{"formula": "Sc4GaBiO", "sg": "Cmcm, No. 63", "xc": "r2SCAN meta-GGA", "maximum ρλ over the transport axes [×10⁻¹⁶ Ω m²]": 33.6, "current spin polarization [%]": 26}